- yttrium palladium silicide (Y2Pd5Si2) (P4/mmm), (001) surface, outermost layer half a plane of Y, subsurface Si: r²SCAN outer atoms move out from slab middle (Y) -0.37 Å
- cadmium manganite (Imma): GGA-PBEsol (remark: without LO-TO splitting) highest zone-center phonon 574 cm-1